{"compound": "Cd₃ZnSe₄", "space_group": "P4̄3m, no. 215", "method": "r2SCAN+rVV10", "E_form [eV/atom]": -0.7}